Calculated properties

hexagonal GaN, substitutional Fe impurity at the Ga site
functional: DFT-HSE06
ZPL energy for hole capture by the -1 charge state: 2.72 eV
reorganization energy for hole capture by the q = -1 defect: 0.52 eV
mean phonon energy ħω for hole capture at q = -1: 77 meV
lower-bound estimate of the Huang–Rhys parameter S for hole trapping in charge state -1: 6.8
classical hole capture barrier from the configuration coordinate diagram (initial charge -1): 2.31 eV
luminescence band maximum for radiative capture of a hole by the defect with charge -1: 2.20 eV

cubic antiperovskite Ca3GeO, H at an interstitial site
functional: r²SCAN with HSE06 band edges
zero-phonon line for electron capture in charge state 0: 0.24 eV
Franck–Condon relaxation energy on electron trapping by the 0 charge state: 0.21 eV
mean phonon energy Eph for capture of an electron by the 0 charge state: 24 meV
S (Huang–Rhys, lower bound) for e⁻ capture at q = 0: 9.1
classical barrier height Eb for radiationless electron capture at defect charge 0: 0.00 eV

BaIn2Se4 in Fddd, In vacancy, site 32h at 0.09 0.3 0.25
functional: r²SCAN+rVV10 with HSE06 band edges
ZPL energy for hole capture by the 0 charge state: 1.50 eV
reorganization energy for hole capture by the q = 0 defect: 1.06 eV

MgMoO4·H2O in P-1, #2, Mo-on-Mg antisite defect
functional: r²SCAN with HSE06 band edges
zero-phonon line for electron capture in charge state +2: 3.16 eV
Franck–Condon relaxation energy on electron trapping by the +2 charge state: 0.84 eV
mean phonon energy Eph for capture of an electron by the +2 charge state: 87 meV
S (Huang–Rhys, lower bound) for e⁻ capture at q = +2: 9.7
PL band maximum ħω_max for radiative capture of a CBM electron in charge state +2: 2.32 eV

C21H14BrClN2 in P-1, #2, substitutional Se impurity at the Cl site
functional: r²SCAN+rVV10 with HSE06 band edges
ZPL energy for hole capture by the -1 charge state: 2.27 eV
reorganization energy for hole capture by the q = -1 defect: 0.13 eV
mean phonon energy ħω for hole capture at q = -1: 81 meV
classical hole capture barrier from the configuration coordinate diagram (initial charge -1): 8.44 eV
luminescence band maximum for radiative capture of a hole by the defect with charge -1: 2.13 eV
PL band width W(300 K) for hole capture by the -1 state: 0.26 eV

Zn3Te2Se in Cc, Te vacancy, site 4a at 0.39 0.25 0.64
functional: r²SCAN+rVV10 with HSE06 band edges
remark: further charges may be stable
ZPL energy for hole capture by the +1 charge state: 1.37 eV
reorganization energy for hole capture by the q = +1 defect: 1.11 eV
mean phonon energy ħω for hole capture at q = +1: 12 meV
lower-bound estimate of the Huang–Rhys parameter S for hole trapping in charge state +1: 95.7
classical hole capture barrier from the configuration coordinate diagram (initial charge +1): 0.01 eV

WO3 in Pbcn, #60, substitutional S impurity at the O site, site 8d at 0.22 0.49 0.01
functional: r²SCAN with HSE06 band edges
remark: further charges may be stable
ZPL energy for hole capture by the 0 charge state: 2.17 eV
reorganization energy for hole capture by the q = 0 defect: 1.00 eV
mean phonon energy ħω for hole capture at q = 0: 58 meV
lower-bound estimate of the Huang–Rhys parameter S for hole trapping in charge state 0: 17.1
classical hole capture barrier from the configuration coordinate diagram (initial charge 0): 0.35 eV
luminescence band maximum for radiative capture of a hole by the defect with charge 0: 1.18 eV

ordered Hf0.5Zr0.5O2 in P-1, #2, substitutional N impurity at the O site, site 2i at 0.43 0.17 0.34
functional: r²SCAN with HSE06 band edges
remark: further charges may be stable
zero-phonon line for electron capture in charge state 0: 3.34 eV
Franck–Condon relaxation energy on electron trapping by the 0 charge state: 1.17 eV
mean phonon energy Eph for capture of an electron by the 0 charge state: 52 meV
S (Huang–Rhys, lower bound) for e⁻ capture at q = 0: 22.4
classical barrier height Eb for radiationless electron capture at defect charge 0: 1.00 eV
PL band maximum ħω_max for radiative capture of a CBM electron in charge state 0: 2.17 eV

ordered Hg0.25Cd0.75Se in Pmn21, #31, Cd vacancy, site 4b at 0.25 0.67 0.0
functional: r²SCAN+rVV10 with HSE06 band edges
zero-phonon line for electron capture in charge state -1: 0.50 eV
Franck–Condon relaxation energy on electron trapping by the -1 charge state: 0.43 eV
mean phonon energy Eph for capture of an electron by the -1 charge state: 11 meV
S (Huang–Rhys, lower bound) for e⁻ capture at q = -1: 39.0
classical barrier height Eb for radiationless electron capture at defect charge -1: 0.00 eV

Th2O(PO4)2 in Cmce, #64, substitutional La impurity at the Th site
functional: r²SCAN with HSE06 band edges
zero-phonon line for electron capture in charge state 0: 5.53 eV
Franck–Condon relaxation energy on electron trapping by the 0 charge state: 1.69 eV
mean phonon energy Eph for capture of an electron by the 0 charge state: 50 meV
S (Huang–Rhys, lower bound) for e⁻ capture at q = 0: 33.7
classical barrier height Eb for radiationless electron capture at defect charge 0: 2.17 eV
PL band maximum ħω_max for radiative capture of a CBM electron in charge state 0: 3.83 eV

minrecordite CaZn(CO3)2, O vacancy
functional: r²SCAN with HSE06 band edges
zero-phonon line for electron capture in charge state +1: 3.78 eV
Franck–Condon relaxation energy on electron trapping by the +1 charge state: 2.05 eV
mean phonon energy Eph for capture of an electron by the +1 charge state: 88 meV
classical barrier height Eb for radiationless electron capture at defect charge +1: 0.37 eV
PL band maximum ħω_max for radiative capture of a CBM electron in charge state +1: 1.74 eV
emission FWHM at 300 K for electron capture in charge state +1: 1.03 eV

ordered BeSiAs1.5P0.5 in C2, #5, As vacancy, site 4c at 0.25 0.26 0.77
functional: r²SCAN with HSE06 band edges
zero-phonon line for electron capture in charge state +1: 0.83 eV
Franck–Condon relaxation energy on electron trapping by the +1 charge state: 0.22 eV
mean phonon energy Eph for capture of an electron by the +1 charge state: 36 meV
S (Huang–Rhys, lower bound) for e⁻ capture at q = +1: 6.2
classical barrier height Eb for radiationless electron capture at defect charge +1: 0.41 eV
PL band maximum ħω_max for radiative capture of a CBM electron in charge state +1: 0.61 eV